Simulation summary

* PdCu3 (I4/mmm), (100) surface, 9.2 Å film: HSE06 hybrid DFT near-Fermi-level density of states (DOS, window half-width ≈ 0.2 eV) 0.205 states/eV per atom
* C₄HfTi₃ (Cmmm, #65), fixed NbTi₃C₄ cell: DFT (PBEsol) near-Fermi-level density of states (DOS, window half-width ≈ 0.2 eV) 0.146 states/eV per atom
* Co₈CrMo (P4/m, #83): r2SCAN meta-GGA (remark: doubtful) near-Fermi-level density of states (DOS, window half-width ≈ 0.2 eV) 0.808 states/eV per atom, degree of spin polarisation around EF -66.03 %, maximum site-projected spin moment 2.610 Bohr magnetons
* FeNi₂Pt (P4/mmm, #123): r2SCAN meta-GGA near-Fermi-level density of states (DOS, window half-width ≈ 0.2 eV) 0.543 states/eV per atom, average Fermi velocity 4.006 10⁵ m/s, degree of spin polarisation around EF -60.31 %, maximum site-projected spin moment 3.368 Bohr magnetons
* NiY₂Zn(110) surface (Fm-3m, #225), thickness t = 9.7 Å: HSE06 hybrid DFT near-Fermi-level density of states (DOS, window half-width ≈ 0.2 eV) 0.602 states/eV per atom
* HfSc₅Zn₆, (010)-oriented slab, ~14 Å thick ({110} of the parent cubic lattice): HSE06 hybrid DFT near-Fermi-level density of states (DOS, window half-width ≈ 0.2 eV) 0.710 states/eV per atom
* Nb₃Ta₈(110) surface (C2/m, #12), thickness t = 13.3 Å: DFT (PBEsol) near-Fermi-level density of states (DOS, window half-width ≈ 0.2 eV) 1.270 states/eV per atom
* Ge₂Nb₂TaV (Immm, #71), fixed Hf₂TaVGe₂ cell: r2SCAN meta-GGA near-Fermi-level density of states (DOS, window half-width ≈ 0.2 eV) 0.613 states/eV per atom
* AsBaPd, (11-20)-oriented slab, approximately 9 Å thick, with Co on the outermost Pd sites: DFT (PBEsol) near-Fermi-level density of states (DOS, window half-width ≈ 0.2 eV) 0.877 states/eV per atom, degree of spin polarisation around EF -44.06 %, maximum site-projected spin moment 1.589 Bohr magnetons
* AuLuSi(11-20) surface (P-6m2, #187), thickness t = 4.3 Å: HSE06 hybrid DFT (remark: doubtful) near-Fermi-level density of states (DOS, window half-width ≈ 0.2 eV) 0.658 states/eV per atom
* AsPt₂SnSr(010) surface (P2₁/m, #11), thickness t = 8.9 Å: r2SCAN meta-GGA near-Fermi-level density of states (DOS, window half-width ≈ 0.2 eV) 0.478 states/eV per atom
* CoFe₇ (Fm-3m, #225): DFT-LDA near-Fermi-level density of states (DOS, window half-width ≈ 0.2 eV) 1.516 states/eV per atom, maximum site-projected spin moment 0.000 Bohr magnetons
* Ag₃La₂Ni (Pmm2, #25): DFT (PBEsol) near-Fermi-level density of states (DOS, window half-width ≈ 0.2 eV) 0.774 states/eV per atom
* CoCu₂(001) surface (P2/m, #10), thickness t = 12.3 Å: r2SCAN meta-GGA near-Fermi-level density of states (DOS, window half-width ≈ 0.2 eV) 0.585 states/eV per atom, degree of spin polarisation around EF -49.86 %, maximum site-projected spin moment 1.982 Bohr magnetons
* AgAuY (I4mm, #107): PBEsol+SOC near-Fermi-level density of states (DOS, window half-width ≈ 0.2 eV) 0.375 states/eV per atom
* VS2 (R-3m), -0.8% biaxial strain in the (0001) plane: TM near-Fermi-level density of states (DOS, window half-width ≈ 0.2 eV) 0.499 states/eV per atom, average Fermi velocity 3.674 10⁵ m/s, degree of spin polarisation around EF 3.80 %, maximum site-projected spin moment 0.521 Bohr magnetons
* V3Ge2Sn (Imm2): AM05 (remark: doubtful: it relaxed to a cell whose proportions differ from the given one's by over 8%) near-Fermi-level density of states (DOS, window half-width ≈ 0.2 eV) 1.050 states/eV per atom, degree of spin polarisation around EF 7.81 %, maximum site-projected spin moment 0.866 Bohr magnetons
* Mg₂Si₃ (Pnnm, #58): rev-vdW-DF2 (remark: doubtful: the cell isn't fully relaxed) near-Fermi-level density of states (DOS, window half-width ≈ 0.2 eV) 0.466 states/eV per atom
* AlNp₂Rh₂ (P4/mbm, #127): PBEsol+SOC near-Fermi-level density of states (DOS, window half-width ≈ 0.2 eV) 2.188 states/eV per atom, maximum site-projected spin moment 2.777 Bohr magnetons, maximum on-site orbital magnetic moment (absolute value) 2.379 Bohr magnetons
* Al₆Ga₂Mn (P-62m, #189), uniaxially strained by -1% along [0001]: r²SCAN+rVV10 near-Fermi-level density of states (DOS, window half-width ≈ 0.2 eV) 0.281 states/eV per atom, E_strain 0.588 meV atom⁻¹, uniaxial stress σ (positive in tension) -1.273 GPa
* 3R-CS₂Ta₂: rVV10 near-Fermi-level density of states (DOS, window half-width ≈ 0.2 eV) 0.286 states/eV per atom
* BaGeNi (P4/nmm, #129), fixed CaNiGe cell: DFT-LDA near-Fermi-level density of states (DOS, window half-width ≈ 0.2 eV) 0.827 states/eV per atom
* Pt₂RhZn (Cmmm, #65): DFT-LDA near-Fermi-level density of states (DOS, window half-width ≈ 0.2 eV) 0.729 states/eV per atom, average Fermi velocity 5.337 10⁵ m/s, shear modulus (VRH average) 111.0 GPa, polycrystalline Young's modulus (Hill) 292.7 GPa, ν (Hill average) 0.318, polycrystalline longitudinal sound velocity 4.983 km/s
* Al₂Ga₂N₃P (Cm, #8), uniaxially strained by -2% along [001]: DFT (PBEsol) near-Fermi-level density of states (DOS, window half-width ≈ 0.2 eV) 0.023 states/eV per atom, E_strain 3.124 meV atom⁻¹, uniaxial stress σ (positive in tension) -3.813 GPa
* Ni₂W (C2/m, #12): r²SCAN+rVV10 near-Fermi-level density of states (DOS, window half-width ≈ 0.2 eV) 0.808 states/eV per atom
* CMoN₂Ta₂ (Pm, #6): HSE06 hybrid DFT near-Fermi-level density of states (DOS, window half-width ≈ 0.2 eV) 0.122 states/eV per atom